perturbation theory (r²SCAN) gives PtGeTe in Pca21 (temperature: 600, bands: hse06, carriers: holes, doping: 19) an electronic permittivity, as AMSET was given it of 25.1. r²SCAN predicts that Cs3Au3Bi2 in R-3m has an electronic permittivity, as AMSET was given it of 8.3, a holes' deformation potential of 0.7 eV and a share of polar phonons in the pure crystal's scattering of holes at 600 K of 91 %. perturbation theory (r²SCAN) gives orthorhombic Bi2Se3 (temperature: 300, bands: hse06, carriers: electrons, doping: 19) an electronic permittivity, as AMSET was given it of 14.7. perturbation theory (r²SCAN) gives sulvanite-type Cu3TaTe4 (temperature: 300, bands: hse06, carriers: electrons, doping: 19) an electronic permittivity, as AMSET was given it of 8.4. r²SCAN predicts that TlSe-type TlS has an electronic permittivity, as AMSET was given it of 8.5, an electrons' deformation potential of 1.1 eV and a mobility of electrons at 300 K by AMSET along the second-best axis of 34 cm²/(V s). perturbation theory (r²SCAN) predicts that Ga2Al4O9 in P-3c1 (temperature: 300, bands: hse06, carriers: holes, doping: 19) has an electronic permittivity, as AMSET was given it of 3.4. r²SCAN gives MgIBr in R3m an electronic permittivity, as AMSET was given it of 3.6, a holes' deformation potential of 2.5 eV and a share of polar phonons in the pure crystal's scattering of holes at 300 K of 92 %.